At the PBEsol level, Co4Ni3Cu (space group P2/m, no. 10) shows a unit-cell volume (Z = 1) of 83.92 Å³.
According to MACE-MPA-0 (machine-learned potential), TaGeSi (space group Cm) has a unit-cell volume of 280.4 Å³, a number of atoms in the cell of 18 and a volume per atom of 15.58 Å³.
At the r2SCAN level, dicalcium stannide (Ca2Sn) (space group I4/mmm, no. 139) shows a unit-cell volume of 183.7 Å³ and a number of formula units Z of 2.
At the r2SCAN level, HfFe7Co8 (space group Pm-3m) shows a unit-cell volume of 192.0 Å³ and a number of atoms in the cell of 16.